Calculated properties

With r2SCAN+rVV10, we obtain for Tl4PbSe3 (space group I4/mcm) an E_above_hull of 8 meV atom⁻¹, a cohesive energy of 3.06 eV/atom, a crystallographic density Dx of 9.27 g/cm3 and a formation enthalpy with spin-orbit coupling of -0.402 eV/atom. As measured, Tl4PbSe3 (tetragonal, P4/ncc) has a density of 9.067 g/cm³ (calculated from lattice parameters, X-ray).

With rVV10, we obtain for a neutral S vacancy (site 1 of 2) in Pt3S2Se2Te2 (space group P3m1) (36-atom cell) a density of states N(E) averaged over approximately EF ± 0.4 eV of 0.391 states/eV per atom.

Calculations on BaAu5 (space group F-43m) with r2SCAN+rVV10 yield a density of states N(E) averaged over approximately EF ± 0.2 eV of 0.446 states/eV per atom.

Calculations on C at the N position in La₅O₂NS₄ (space group C2/m) with HSE06 (remark: further charges may be stable) yield a (3+/2+) thermodynamic transition level above the valence band edge of 1.32 eV, a (3+/2+) thermodynamic transition level below the conduction band edge of 0.95 eV, a (2+/+) thermodynamic transition level above the valence band edge of 1.57 eV, a (2+/+) thermodynamic transition level below the conduction band edge of 0.71 eV, a (+/-) thermodynamic transition level above the valence band edge of 1.71 eV and a (+/-) thermodynamic transition level below the conduction band edge of 0.56 eV.

With PBEsol, we obtain for MnInGaTe4 (space group I-4) (on the lattice of MgInGaTe4) (remark: without LO-TO splitting) a highest-frequency Γ mode without LO–TO splitting of 197 1/cm.

With HSE06, we obtain for CsBrF2 (space group R-3m) (-0.75% biaxial strain in the (0001) plane) a calculated smallest direct gap of 4.897 eV.

Calculations on alpha-AlH₃ with PBEsol yield an elastic stiffness coefficient c44 of 57.78 GPa, a Hill-averaged Poisson ratio of 0.060, an isotropic aggregate VP of 8.084 km s⁻¹, a transverse elastic wave velocity in the polycrystal of 5.531 km s⁻¹ and an elastic Debye temperature θD of 897.8 K.

With r2SCAN, we obtain for GaZnPr (space group P6₃/mmc) a spectral width of the indefinite-permittivity range of 0.00 eV and a mean imaginary part of the interband dielectric function from 800 to 2500 nm of 33.